Simulation summary

compound  symmetry  method  result
TaWCr2P4  Amm2  r2SCAN meta-GGA  cell volume 219.2 Å³; number of atoms in the cell 16
Cs2CdAsH  P21/m  HSE06 hybrid DFT  cell volume 353.1 Å³; number of atoms in the cell 10; volume per atom 35.31 Å³
α-nickel monosulfide  -  optB88-vdW  cell volume 54.01 Å³; number of atoms in the cell 4
AgZnSn  F-43m  r2SCAN meta-GGA  cell volume 255.3 Å³; number of atoms in the cell 12
Cs2MnHgF6  I4/mmm  PBE+U  cell volume (Z = 2) 370.8 Å³; volume per atom 18.54 Å³
CaZn5  P6/mmm  rSCAN  cell volume 101.6 Å³; number of atoms in the cell 6
WMoO4  P2/c  r2SCAN+U  cell volume 140.9 Å³; number of formula units Z 2
Zn2B2SiO7  P-421m  r2SCAN meta-GGA  cell volume (24 atoms) 215.1 Å³
NiSO4·H2O  C2/c  PBE0  cell volume (36 atoms) 349.2 Å³
Pb2SnS3  Pmmn  DFT (PBEsol)  cell volume 300.7 Å³; number of formula units Z 2
GaGe3N5  Pm  r2SCAN meta-GGA  cell volume (72 atoms) 874.1 Å³
Pd2PtGe4  C2/m  r2SCAN meta-GGA  cell volume (Z = 2) 239.8 Å³; volume per atom 17.13 Å³
Ba2Ni3P3  Immm  r2SCAN meta-GGA  cell volume 668.1 Å³; number of atoms in the cell 32; volume per atom 20.88 Å³
Ir19Al17Si25  Imm2  r2SCAN meta-GGA  cell volume 1842 Å³; number of formula units Z 2
Nb3WB4  Cm  r2SCAN+SOC  cell volume (Z = 2) 177.5 Å³; volume per atom 11.10 Å³
Cu2InAlTe4  I-42m  PET-OMat-S (machine-learned potential)  cell volume 472.2 Å³; number of formula units Z 2
Hf2Ta3Re  R-3m  r2SCAN+rVV10  cell volume (hexagonal axes, Z = 3) 340.9 Å³; volume per atom 18.94 Å³
SrCdIn2Ge  I4mm  HSE06 hybrid DFT  cell volume (10 atoms) 269.2 Å³; volume per atom 26.92 Å³
Mg2SnSiO6  R3  MACE-MPA-0 (machine-learned potential)  cell volume (hexagonal axes) 310.5 Å³; number of atoms in the cell 30
Mg2Rh4AlGe  P4/mmm  r2SCAN meta-GGA  cell volume (8 atoms) 110.2 Å³
zinc germanium nitride (ZnGeN2)  R-3m  DFT (PBEsol)  cell volume (hexagonal axes) 114.1 Å³; number of formula units Z 3
Zr6PtBi2  P-62m  r2SCAN meta-GGA  cell volume (Z = 1) 205.0 Å³
rubidium tetrafluoroaluminate (RbAlF4)  I41/a  DFT (PBE)  cell volume (Z = 4) 445.2 Å³
Ba4Ge3S9Cl2  P63  optB88-vdW  cell volume 1012 Å³; number of formula units Z 2